Calculated properties

HSE run on Mg2InPN4 (Pmn21, No. 31) finished: cell volume = 189.6 Å³, number of atoms in the cell = 16